Calculated properties

Crystal & Symmetry & Functional & Result \\
\hline
Ag$_{2}$NiCuAl$_{6}$ & Amm2 & PET-OMat-S (machine-learned potential) & volume of the unit cell (20 atoms) 307.2 Å³ \\
Nb2CP & P63/mmc & DFT-r2SCAN & volume of the unit cell (Z = 2) 109.3 Å³ \\
Nb$_{8}$Co$_{2}$PdSb$_{4}$ & I$\bar{4}$2m & DFT-PBE & volume of the unit cell 552.0 Å³; number of atoms in the cell 30; volume per atom 18.40 Å³ \\
EuSrTi2O6 & P4/mmm & MACE-MPA-0 (machine-learned potential) & volume of the unit cell (Z = 1) 122.7 Å³; volume per atom 12.27 Å³ \\
Co$_{3}$Ni$_{4}$H$_{3}$ & R3 & DFT-r2SCAN & volume of the unit cell (hexagonal axes) 241.8 Å³; number of atoms in the cell 30; volume per atom 8.060 Å³ \\
2H-Ag & - & MACE-MPA-0 (machine-learned potential) & volume of the unit cell 36.05 Å³; number of atoms in the cell 2 \\
Cs$_{2}$VF$_{4}$ & I4/mmm & DFT-HSE06 & volume of the unit cell (Z = 2) 273.7 Å³ \\
Ta$_{3}$Nb$_{2}$Zn & P4/mmm & DFT-HSE06 & volume of the unit cell 104.2 Å³; number of formula units Z 1; volume per atom 17.37 Å³ \\
ReMoS2Se2 & P3m1 & DFT (LDA) & volume of the unit cell 107.7 Å³; number of formula units Z 1 \\
Sb$_{2}$S$_{3}$ & P2$_{1}$/m & r²SCAN+D4 & volume of the unit cell (Z = 2) 252.9 Å³ \\
BiSb3Se2Te4 & Pm & r²SCAN+D3(BJ) & volume of the unit cell 314.8 Å³; number of formula units Z 1; volume per atom 31.48 Å³ \\
SiSn & Iba2 & PET-MAD-S 1.6 (machine-learned potential) & volume of the unit cell (16 atoms) 395.6 Å³ \\
Zn$_{3}$HgGe$_{2}$Te$_{8}$ & C2 & DFT-PBEsol & volume of the unit cell 829.3 Å³; number of formula units Z 2; volume per atom 29.62 Å³ \\
TiFe & Pm-3m & DFT-r2SCAN & volume of the unit cell (2 atoms) 25.54 Å³ \\
YVF$_{5}$ & C2/c & r²SCAN+U & volume of the unit cell 422.8 Å³; number of formula units Z 4; volume per atom 15.10 Å³ \\
CaMnCuGe$_{2}$ & I$\bar{4}$m2 & DFT-PBE & volume of the unit cell (Z = 2) 182.3 Å³ \\
ordered K$_{0.5}$Na$_{0.5}$Cl & R$\bar{3}$m & r²SCAN+rVV10 & volume of the unit cell (hexagonal axes, 12 atoms) 308.3 Å³; volume per atom 25.69 Å³ \\
TiMoN2 & P3m1 & DFT-PBEsol & volume of the unit cell (12 atoms) 115.4 Å³ \\
Hf$_{2}$Ni$_{2}$Au & P4/mbm & SevenNet-l3i5 (machine-learned potential) & volume of the unit cell 162.1 Å³; number of formula units Z 2; volume per atom 16.21 Å³ \\
Cu3IBr2 & P-3m1 & GFN1-xTB (tight binding) & volume of the unit cell 129.0 Å³; number of formula units Z 1 \\
Ca4Bi2O & I4/mmm & PBEsol+D3(BJ) & volume of the unit cell 346.0 Å³; number of atoms in the cell 14 \\
Rb$_{2}$LaAgI$_{6}$ & P$\bar{3}$m1 & DFT-PBEsol & volume of the unit cell (Z = 1) 421.4 Å³; volume per atom 42.14 Å³ \\
M'-LuTaO4 & P2/c & DFT-PBEsol & volume of the unit cell (12 atoms) 141.6 Å³ \\
ZnMgSe$_{2}$ & Pmc2$_{1}$ & DFT-r2SCAN & volume of the unit cell 195.8 Å³; number of formula units Z 2 \\
TiSi2C3 & P3m1 & r²SCAN+rVV10 & volume of the unit cell 63.52 Å³; number of atoms in the cell 6; volume per atom 10.59 Å³ \\
Mn$_{2}$IrCo$_{2}$PdGa$_{2}$ & P4mm & MACE-MPA-0 (machine-learned potential) & volume of the unit cell 106.7 Å³; number of formula units Z 1 \\
LaGaAl & C2/m & DFT-PBEsol & volume of the unit cell 270.6 Å³; number of atoms in the cell 12; volume per atom 22.55 Å³ \\
ordered Sn$_{0.125}$Ge$_{0.625}$Si$_{0.25}$ & R3m & GFN1-xTB (tight binding) & volume of the unit cell (hexagonal axes, 24 atoms) 591.0 Å³ \\
rhombohedral LaFeO3 & R-3c & DFT-HSE06 & volume of the unit cell (hexagonal axes) 361.8 Å³; number of atoms in the cell 30 \\
Ca5MgS6 & C2/m & DFT-PBEsol & volume of the unit cell 517.0 Å³; number of formula units Z 2 \\
ZrTaCN & P4/mmm & DFT-r2SCAN & volume of the unit cell 46.36 Å³; number of atoms in the cell 4 \\
MgCd$_{2}$S$_{3}$ & P3m1 & PET-OMAD-S (machine-learned potential) & volume of the unit cell 144.0 Å³; number of formula units Z 1 \\